Computed values

compound & space group & expt. & functional & remark & formation energy per atom [eV atom⁻¹] \\
\hline
ordered In$_{1.5}$Ga$_{1.5}$Sn$_4$ & Immm, no. 71 & - & DFT-r2SCAN & - & 0.1 \\
PdCo$_4$ & Immm, no. 71 & - & DFT (LDA) & doubtful: it includes the strain energy of another functional's geometry & 0.1 \\
Co2B & I4/mcm & - & DFT (LDA) & - & -0.3 \\
Sr2La2Ag2SeS5 & Cm & - & SevenNet-0 (machine-learned potential) & - & -1.6 \\
hexagonal Al$_3$Pu & P6$_3$/mmc, no. 194 & formation enthalpy -35.4 kcal/mol (298 K) & DFT-r2SCAN & - & -0.4 \\
Li$_4$CoY$_5$ & P4/mmm, no. 123 & - & DFT-HSE06 & doubtful: it includes the strain energy of another functional's geometry & 0.0 \\
W$_3$Zr$_3$Hf & P6mm, no. 183 & - & DFT-r2SCAN & - & 0.0 \\
Sr8Ag2Zn & C2/m & - & DFT-r2SCAN & - & -0.1 \\